Within PBEsol+DMFT at 600 K with a fixed double counting, paramagnetic, σ-Ta2Al in P42/mnm, no. 136 is found to have a DMFT bandgap Eg in the PM phase of 0.0 eV, a mass renormalisation factor within DMFT of 1.07, a DMFT Sommerfeld coefficient per mole of formula units of 4.6 mJ/(mol K²), a largest instantaneous local magnetic moment along one axis from DMFT of 1.69 Bohr magnetons and a largest screened local moment along one axis from paramagnetic DMFT of 0.09 Bohr magnetons. As measured, it has a band gap of 0 eV (metallic, no gap).
Within r2SCAN+rVV10 shifted to the HSE06 gap, C9H11NO5S in P21, no. 4 is found to have a direct optical absorption onset E_onset at 1 μm⁻¹ of 5.44 eV, a calculated energy difference ΔE (absorption onset minus band gap) of 0.02 eV, a direct optical absorption onset E_onset at 10 μm⁻¹ of 5.47 eV, a direct absorption coefficient at 589 nm of 0.00 per μm and an ideal solar conversion efficiency of a 0.5 micron thick PV cell without phonon-assisted absorption of 0.0 %.